Simulation summary

compound; space group; theory; result
Pb3Gd8O8; C2/m; r²SCAN; "shortest Gd–O distance 2.20 Å; shortest Pb–Gd distance 3.33 Å"
Co5Nb; #65; r²SCAN; "shortest Co–Co distance 2.42 Å; shortest Nb–Co distance 2.52 Å"
LiRh(IO3)4; P-1; r²SCAN+rVV10; "shortest I–O distance 1.79 Å; shortest Rh–O distance 2.01 Å; shortest Li–O distance 2.05 Å"
WGaSr2O6; #14; r²SCAN+U; "shortest W–O distance 1.91 Å; shortest Ga–O distance 1.94 Å; shortest Sr–O distance 2.55 Å"
C9H12ClCuN5O6; #2; r²SCAN+rVV10; shortest Cu–O distance 1.93 Å
AsIF8; #15; r²SCAN+rVV10; "shortest As–F distance 1.71 Å; shortest I–F distance 1.87 Å"
TlMgAlCl6; P312; r²SCAN+rVV10; "shortest Al–Cl distance 2.33 Å; shortest Mg–Cl distance 2.49 Å; shortest Tl–Cl distance 3.16 Å"
Pt3RhNiW; #63; r²SCAN; "shortest Ni–Pt distance 2.64 Å; shortest Rh–Pt distance 2.66 Å; shortest W–Pt distance 2.72 Å"
Rb3CuF7; P4/mbm; r²SCAN; "shortest Cu–F distance 1.77 Å; shortest Rb–F distance 2.77 Å"
BaAg2Cs3Br9; #164; r²SCAN+rVV10; "shortest Ag–Br distance 2.69 Å; shortest Ba–Br distance 3.08 Å; shortest Cs–Br distance 3.83 Å"
InAg9Mg2; #123; r²SCAN; "shortest Ag–Ag distance 2.90 Å; shortest Mg–Ag distance 2.91 Å; shortest Ag–In distance 2.93 Å"
C8H12NO5PS2; #11; r²SCAN+rVV10; shortest P–S distance 1.92 Å